Computed values

When cubic CaZrF6 (Fm-3m) is calculated with DFT-r2SCAN, the net magnetic moment is 0.00 μB per formula unit.